YAgZn4 (F-43m, no. 216) | DFT-r2SCAN | average Bader volume per Y atom 15.7 Å³ | average Bader volume per Ag atom 21.0 Å³ | average Bader volume per Zn atom 16.5 Å³